First-principles data

Na2CrO2 (space group P-3m1) (wavelength: 633, thickness: 10) was studied in r²SCAN, where its redness a* equals 25, its yellowness b* equals 41, its chroma C* equals 48, its share of sunlight that a flat surface absorbs equals 49 %, its transmittance of daylight through a film 10 nm thick equals 88 % and its redness a* less yellowness b* equals -15.